Computed values

hexagonal Sc4SeS3 (P6_3/mmc) by r2SCAN -> square root of the mean-square Fermi velocity 0.39 ×10⁶ m/s, ω_log 21 meV, coupling-weighted RMS phonon energy 23 meV, EPC constant λ × second moment of the phonon energy ⟨ω²⟩ 200 meV², energy below which phonons contribute 50% of the EPC constant λ 20 meV, phonon cutoff energy 44 meV
CsMgVBr6 (C2) by r2SCAN+U+rVV10 shifted to the HSE06 gap -> n(589 nm) at 21° from c 1.81, b-axis refractive index at 589 nm 1.84, real part of the refractive index at 589 nm with the electric field 22° off the a axis 1.85
orthorhombic Y3InSe6 (yttrium indium selenide) (Cmc2_1) by r2SCAN+rVV10 -> cell volume per atom 26.5 Å3/atom
KNiCl3 (P63cm), (10-10) surface, ending in Cl over KNiCl by r2SCAN+U -> specific surface energy 0.18 J m-2
triclinic InGa7O12 (indium gallium oxide) (P-1) by Boltzmann equation in the hybrid HSE06 -> κ_L anisotropy (max/min) at 300 K from the HSE06 phonon BTE 1.63, lowest directional lattice thermal conductivity at 300 K from the Boltzmann transport equation with HSE06 8.03 W/mK, average fractional linewidth Γ/ω at T = 300 K from the HSE06 phonon BTE 1.47 %, HSE06 lattice thermal conductivity κ_lat at 300 K, averaged over x, y and z 10.41 W/mK
MnNi3 (C2/m) by r2SCAN + spin-orbit coupling -> spin-only magnetisation 1.48 T; vs experimental value: MnNi3 (Pm-3m): saturation magnetisation = 1.09 T (0 K, atomically ordered, absolute saturation)
monoclinic K2NaNpBr8 (potassium sodium neptunium bromide) (P2/m) by r2SCAN+rVV10 -> net magnetization 0.00 μ_B/atom
orthorhombic Lu3SiC (Cmcm) by r2SCAN -> crystallographic density D_x 9.42 g/cm3, energy above the convex hull of competing phases 12 meV/atom, E_coh 5.67 eV atom⁻¹, DOS at E_F 0.37 per eV per atom
tetragonal YCr2Si2 (yttrium chromium silicide) (I4/mmm), (103) surface, Cr termination above Si by r2SCAN -> specific surface energy 1.62 J m-2
cubic Cs2LiMn(CN)6 (Fm-3m) by r2SCAN -> magnitude of C_Q(Li) 0.0069 MHz, highest ν_NQR(Li) 0.0034 MHz, electric field gradient V_zz at Mn 13.5 ×10²¹ V/m², asymmetry parameter of the electric field gradient at Mn 0.00, magnitude of C_Q(Mn) 108 MHz, highest ν_NQR(Mn) 32.4 MHz
trigonal Ca3Al4Si6 (calcium aluminum silicide) (P-3m1) by r2SCAN with the coupling to phonons -> electronic specific heat coefficient γ calculated with r2SCAN 4.76 mJ/(mol K²)
triclinic Cs2LiNp3S8 (cesium lithium neptunium sulfide) (P1) by r2SCAN+rVV10 -> onset of opposite-spin states below the top of the valence band 0.73 eV, E_CBM(opposite spin) − E_CBM 1.07 eV
Sr3LaNb3O12 (R3) by r2SCAN with the gap of HSE06, with independent particles -> extinction coefficient k of the film at 365 nm 0.00, optical constant n of the film at a wavelength of 365 nm 2.26
MgMn2Br6 (C2/m) by r2SCAN+U+rVV10 -> elastic tensor component C46 7.8 GPa
rhombohedral OsPt7BeSi3 (osmium platinum beryllium silicide) (R3m) by r2SCAN -> formation energy from the elements -0.63 eV atom⁻¹
hexagonal LiBaAs (lithium barium arsenide) (P-6m2) by PBEsol -> minimum optical phonon frequency ω_min at the Γ point (imaginary modes negative) 78.42 cm^-1, mean phonon thermal conductivity κ_ph at a temperature of 300 K 3.313 W/mK, phonon thermal conductivity κ_ph in the plane normal to c at 300 K 3.183 W/mK, κ_L along the c axis at 300 K 3.573 W/mK, lattice thermal conductivity (κ_xx + κ_yy + κ_zz)/3 at 300 K with one isotope per element 3.336 W/mK